Computed values

Zr2CoPt3Si4 [P-4m2] by DFT (r2SCAN) => unit-cell volume 155.2 Å³, number of atoms in the cell 10
MgInCl3 [Pm-3m, #221] by DFT-PBEsol => cell volume (5 atoms) 119.5 Å³, volume per atom 23.90 Å³
Ce3CmO8 [Pm-3m, #221] by DFT (r2SCAN) => volume of the conventional unit cell 159.8 Å³, number of atoms in the cell 12
Zr3CuN [Cmcm, #63] by DFT (r2SCAN) => unit cell volume 331.3 Å³, number of atoms in the cell 20
ScZrP2 [P4/mmm, #123] by hybrid DFT (HSE06) => conventional cell volume (4 atoms) 73.33 Å³, volume per atom 18.33 Å³
Ce3Pd3Bi4 [I-43d] by BEEF-vdW => unit cell volume (Z = 4) 1052 Å³, volume per atom 26.29 Å³
ordered K0.4Na0.6Cl [I4/mmm, #139] by PET-MAD-S 1.6 (machine-learned potential) => volume of the conventional unit cell 519.5 Å³, number of atoms in the cell 20
PbO2 [P321] by DFT-PBE => volume of the unit cell (9 atoms) 122.6 Å³, volume per atom 13.62 Å³
Ba2CuIrO6 [I4/m, #87] by DFT (r2SCAN) => unit cell volume 266.4 Å³, number of atoms in the cell 20
1T-HfSe2 by r2SCAN+rVV10 => unit-cell volume (3 atoms) 75.59 Å³
Ga3AlN2As2 [P3m1] by TPSS => cell volume (8 atoms) 133.3 Å³
SrNi2O3 [Cmmm] by PET-OMat-S (machine-learned potential) => unit-cell volume 160.7 Å³, number of formula units Z 2